CdSnAs2 (100) (I-42d) on CuInTe2 (001) (I-42d), coincidence cell 2 | r²SCAN+rVV10 with HSE06 band edges (remark: not checked against measurements) | VBM of CdSnAs2 relative to CuInTe2: -0.32 eV | CBM of CdSnAs2 relative to CuInTe2: -0.96 eV
K3La2YO6 (C2/m) | hybrid DFT (HSE06) | calculated VBM–CBM gap: 5.2 eV